Formula, Symmetry, Functional, Formation energy from the elements [eV per atom]
tetragonal SrCa2AuN (strontium calcium gold nitride), "P4/mmm, No. 123", r²SCAN, -0.77